Computed values

In the lab, unstrained GaP (cubic, F-43m) shows a static permittivity of 11.1. PBEsol predicts that wurtzite gallium monophosphide (P63mc, no. 186) (-2.4% uniaxial strain along [0001]) (remark: doubtful) has an ε(0) of 12.2.
PBE predicts that zinc-blende gallium(III) antimonide (F-43m, no. 216) (+2% biaxial strain in the (001) plane, other dimensions held) has a lowest Γ-point phonon frequency excluding acoustic modes (imaginary reported as negative) of 207.0 1/cm.
optB86b-vdW predicts that Pb2(BF4)IF2 (Cmm2, no. 35) has a crystal density of 5.97 g/cm³ and a decomposition energy (negative if stable) of 31 meV atom⁻¹.
r²SCAN+rVV10 gives RbCdI3·H2O (Cc, no. 9) a calculated smallest direct band-gap energy E_g,dir of 3.08 eV.